Calculated properties

formula; symmetry; method; imaginary part of the interband dielectric function at 0.5 eV; imaginary part of the interband dielectric function at 0.75 eV; imaginary part of the interband dielectric function at 1 eV; imaginary part of the interband dielectric function at 1.25 eV; imaginary part of the interband dielectric function at 1.5 eV; imaginary part of the interband dielectric function at 2 eV
CCo₂Nd₂Si; Immm, #71; r2SCAN meta-GGA; 63; 48; 29; 25; 21; 17
AuHg₂Na₈; C2/m, #12; r2SCAN meta-GGA; 25; 19; 14; 31; 23; 7.0